DFT results

At the hybrid DFT (HSE06) level, CsDyTe3Zn (#63) (remark: 4f levels left out) shows a theoretical least direct gap of 2.09 eV, a theoretical band gap with spin-orbit coupling of 1.83 eV and a theoretical least direct gap with spin-orbit coupling of 1.86 eV. Experimentally, it has a band gap of 2.12 eV (approximate value).